First-principles data

## MnCr(PO4)2 (P21/m)
r2SCAN+U results
energy separation to the next valence band of the same spin: 0.05 eV